{"compound": "Ta2Si on Si(001), with segregated Cl", "method": "DFT-r2SCAN", "γ_int [J/m^2]": 1.33}